Computed values

crystal; space group; functional; density of states at the Fermi energy including spin-orbit interaction [per eV per atom]
CaPaV2O8; I-4m2; r2SCAN; 0.34
Y3Cu2Au; P4/mmm; r2SCAN; 0.54